Ag-Sn compound Ag8Sn3 (C2/m, no. 12); r²SCAN+SOC; volume of the conventional unit cell: 420.4 Å³; number of atoms in the cell: 22; volume per atom: 19.11 Å³
Pd-Au-Ni-Sn compound Pd4AuNiSn4 (Pm, no. 6); DFT (r2SCAN); volume of the conventional unit cell: 186.8 Å³; number of formula units Z: 1
Pb5S4Te (I4/m, no. 87); rVV10; volume of the conventional unit cell: 583.4 Å³; number of formula units Z: 2; volume per atom: 29.17 Å³
BeSn2F6 (C2/c); r²SCAN+rVV10; volume of the conventional unit cell: 535.3 Å³; number of atoms in the cell: 36
CN4Ta3Zr2 (P3m1, no. 156); DFT (LDA); volume of the conventional unit cell: 110.8 Å³; number of formula units Z: 1; volume per atom: 11.08 Å³
gallium orthoniobate (GaNbO4) (C2/m, no. 12); PET-OMat-S (machine-learned potential); volume of the conventional unit cell: 312.9 Å³; number of formula units Z: 4
BrClH4La2 (P2/m, no. 10); rev-vdW-DF2; volume of the conventional unit cell (16 atoms): 286.3 Å³
low quartz (silicon(IV) oxide); DFT (PBEsol); volume of the conventional unit cell: 115.5 Å³; number of atoms in the cell: 9; volume per atom: 12.83 Å³
Sr-Hg-Ga compound SrHg2Ga2 (P4/nmm, no. 129); DFT (PBEsol); volume of the conventional unit cell: 232.3 Å³; number of atoms in the cell: 10; volume per atom: 23.23 Å³
cubic SnTiO3 (Pm-3m); PET-OMAD-S (machine-learned potential); volume of the conventional unit cell (5 atoms): 59.19 Å³
barium gold tin sulfide (BaAu2SnS4) (I222, no. 23); DFT (r2SCAN); volume of the conventional unit cell: 428.8 Å³; number of formula units Z: 2
silver scandium gallium sulfide (Ag2ScGaS4) (I-42m, no. 121); MACE-MPA-0 (machine-learned potential); volume of the conventional unit cell: 374.1 Å³; number of atoms in the cell: 16; volume per atom: 23.38 Å³
GeO6Si2 (C222, no. 21); PET-OMat-S+D3(BJ) (machine-learned potential); volume of the conventional unit cell: 264.4 Å³; number of atoms in the cell: 18
Ti-Pd-Pt compound Ti6PdPt (Pm-3, no. 200); EAM (force field); volume of the conventional unit cell (Z = 1): 138.9 Å³
lanthanum manganese chloride (La7MnCl12) (R-3, no. 148); r²SCAN+rVV10; volume of the conventional unit cell (hexagonal axes, 60 atoms): 1926 Å³
nickel copper tin antimonide (Ni7Cu4Sn3Sb5) (Amm2, no. 38); DFT (r2SCAN); volume of the conventional unit cell: 613.7 Å³; number of formula units Z: 2
Cs3NaTe4 (Immm); hybrid DFT (HSE06); volume of the conventional unit cell (16 atoms): 797.3 Å³
C2NRuW2 (Amm2, no. 38); hybrid DFT (HSE06); volume of the conventional unit cell: 119.9 Å³; number of formula units Z: 2
LaCuZnFeO6 (Pc); r²SCAN+U; volume of the conventional unit cell (Z = 2): 222.6 Å³
Ti7MoCo16Ge8 (Fm-3m); DFT (r2SCAN); volume of the conventional unit cell: 1573 Å³; number of formula units Z: 4
Al2In3N4Sb (Cm, no. 8); DFT (PBEsol); volume of the conventional unit cell: 321.3 Å³; number of formula units Z: 2; volume per atom: 16.07 Å³
barium metastannate (BaSnO3) (P6_3/mmc, no. 194); hybrid DFT (HSE06); volume of the conventional unit cell (20 atoms): 300.8 Å³
zirconium titanium carbide (ZrTiC2) (Pmmn, no. 59); SG4; volume of the conventional unit cell: 90.73 Å³; number of atoms in the cell: 8
Ca2F2Se (Fmmm, no. 69); WC; volume of the conventional unit cell: 342.5 Å³; number of atoms in the cell: 20
Ta2O5 (P2/m); DFT (r2SCAN); volume of the conventional unit cell (56 atoms): 743.1 Å³
Pd-Cd-Au compound Pd2Cd5Au (Cmmm, no. 65); r²SCAN+SOC; volume of the conventional unit cell (16 atoms): 289.7 Å³
Hf3Ni2Si3Ge (Cm); r²SCAN+rVV10; volume of the conventional unit cell: 270.3 Å³; number of formula units Z: 2
BaCoFeAs2 (I-4m2); MACE-MPA-0 (machine-learned potential); volume of the conventional unit cell (Z = 2): 197.7 Å³
wurtzite LiBr (P63mc); optB88-vdW; volume of the conventional unit cell: 103.2 Å³; number of atoms in the cell: 4; volume per atom: 25.80 Å³
magnesium cadmium zinc selenide (Mg2CdZnSe4) (P-4m2, no. 115); DFT (PBEsol); volume of the conventional unit cell (8 atoms): 205.1 Å³; volume per atom: 25.64 Å³
Ge2Si (C222_1, no. 20); Tersoff (force field); volume of the conventional unit cell: 491.5 Å³; number of formula units Z: 8
AsBN4Si (R3, no. 146); DFT (r2SCAN); volume of the conventional unit cell (hexagonal axes, 21 atoms): 270.8 Å³; volume per atom: 12.90 Å³